Simulation summary

[DFT-r2SCAN] hexagonal Al1 Cu1 Sm1 (No. 189): real part of the dielectric function at 633 nm = 0.90, Im(ε) at 633 nm = 21
[DFT-r2SCAN] orthorhombic H1 Na4 O5 V1 (No. 62): E_above_hull = 0.0 meV atom⁻¹, cohesive energy = 4.42 eV per atom, ρ_calc = 2.73 g cm⁻³
[DFT-PBEsol] orthorhombic Bi1 Ga4 P1 Sb2 (No. 25): heat of formation = -0.11 eV per atom
[DFT-r2SCAN] orthorhombic K2InCl5·H2O(210) slab (No. 62), H termination above KClO, from the bulk band edges: surface EA = 2.76 eV
[DFT-r2SCAN] monoclinic Ga1 La2 Rh1(100) slab (No. 11), Ga termination above La: surface energy γ = 0.85 J/m2
[r2SCAN+rVV10] Li(110) on Mo-ended Mo3Si(001) (A15 structure): interface separation energy = 2.24 J/m2, W_adh (upper limit 2 × metal surface energy) = 1.10 J/m2, wetting angle θ = 0 °, interlayer distance at the interface = 1.33 Å
[vdW-DF3-opt2] zincblende calcium monosulfide: ρ_calc = 1.97 g cm⁻³; vs experimental value: CaS (cubic, Fm-3m): density = 2.6 g/cm³
[DFT-r2SCAN] orthorhombic Lu5 O12 Y3 (No. 24) (remark: signs depend on the cell's orientation): e14 component of the piezoelectric stress tensor = 0.01 C/m2, e25 component of the piezoelectric stress tensor = 0.01 C/m2, e36 component of the piezoelectric stress tensor = 0.02 C/m2
[DFT-r2SCAN] MgCoSn2 (Cmcm), on the lattice of MgIrSn2: N(E) within ~0.2 eV of E_F = 0.393 states/eV per atom
[DFT-r2SCAN] tetragonal Li2 O7 Os2 Sr1 (No. 139): E(VB) − E(VB−1) in the spin channel of the valence-band maximum = 0.00 eV
[DFT-r2SCAN] orthorhombic Eu1 Li1 O4 Ti1 (No. 57): Eu 5d PDOS per atom integrated over occupied states = 1.2, centre of gravity of the occupied Eu 5d states with respect to the top of the valence band = -2.94 eV, Eu 4f PDOS per atom integrated over occupied states = 6.2, centre of gravity of the occupied Eu 4f states with respect to the top of the valence band = -1.25 eV, Ti 3d PDOS per atom integrated over occupied states = 2.0, centre of gravity of the occupied Ti 3d states with respect to the top of the valence band = -3.92 eV
[r2SCAN+rVV10] orthorhombic Ba1 Ca2 Mg1 Se4 (No. 63): Ba 5p PDOS per atom integrated over occupied states = 6.0, centre of gravity of the occupied Ba 5p states with respect to the top of the valence band = -12.53 eV, Se 4p PDOS per atom integrated over occupied states = 5.4, centre of gravity of the occupied Se 4p states with respect to the top of the valence band = -1.57 eV
[r2SCAN+rVV10] tetragonal Cs2 Sb2 Sr1 Yb1 (No. 115): calculated smallest direct gap = 0.25 eV, calculated E_g^SOC = 0.00 eV
[r2SCAN with spin–orbit coupling] monoclinic O8 Pb2 Ti3 (No. 12): intrinsic Seebeck coefficient at 900 K with DOS scattering = 952 μV K⁻¹
[DFT-r2SCAN] orthorhombic As1 Ge1 Sc2 (No. 63): elastic stiffness C11 = 167 GPa, elastic stiffness C12 = 44.2 GPa, elastic stiffness C13 = 76.4 GPa, elastic stiffness C22 = 189 GPa, elastic stiffness C23 = 28.9 GPa, elastic stiffness C33 = 171 GPa
[r2SCAN with spin–orbit coupling] orthorhombic Ba1 Mg1 P2 Sr1 (No. 36), electrons as charge carriers: peak τ-scaled power factor σS²/τ at 300 K under the constraint abs(S) ≥ 100 μV K⁻¹ = 3.6 ×10¹⁰ W/(m K² s), peak τ-scaled power factor σS²/τ at 600 K under the constraint abs(S) ≥ 100 μV K⁻¹ = 10 ×10¹⁰ W/(m K² s), peak τ-scaled power factor σS²/τ at 900 K under the constraint abs(S) ≥ 100 μV K⁻¹ = 25 ×10¹⁰ W/(m K² s)
[r2SCAN+U] ZnVO3 (Pnma): mean on-site interatomic force constant (IFC) for Zn = 132 N/m, mean on-site interatomic force constant (IFC) for V = 315 N/m, mean on-site interatomic force constant (IFC) for O = 200 N/m
[r2SCAN+U] triclinic Cr1 Mg1 O7 P2 (No. 2): density of states effective mass for electrons = 5.8 mₑ, N_c at 300 K = 3.5e+20 cm^-3, spacing of the two lowest conduction bands in the spin channel of the CBM = 0.23 eV, opposite-spin CB edge relative to the overall CB minimum = 1.25 eV, m_h* = 14 mₑ, density of states effective mass of holes = 14 mₑ
[DFT-r2SCAN] Gd3GaO6 (Cmc21): magnetic moment per atom = 0.00 μB per atom
[r2SCAN+rVV10] LaAgSeS (R-3m) (remark: elastically unstable): ρ_calc = 5.90 g cm⁻³
[rVV10] CoNi3Al4 (P4/mmm): magnetic moment per atom = 0.10 μB per atom
[DFT-r2SCAN] tetragonal Sn2 Tb1 Zn1 (No. 129): elastic stiffness C11 = 120 GPa, elastic stiffness C12 = 51.9 GPa, elastic stiffness C13 = 45.9 GPa, elastic stiffness C33 = 91.1 GPa, elastic stiffness C44 = 34.6 GPa, elastic stiffness C66 = 56.6 GPa
[r2SCAN+rVV10] orthorhombic Br1 Cl2 I1 Nb1 (No. 71): mean Bader charge on niobium atoms = 1.87 e, mean Bader charge on iodine atoms = -0.27 e, mean Bader charge on bromine atoms = -0.52 e, mean Bader charge on chlorine atoms = -0.54 e
[DFT-r2SCAN] tetragonal Co1 Pd5 Pt2 (No. 139), moments aligned ferromagnetically: V/N = 14.7 Å^3/atom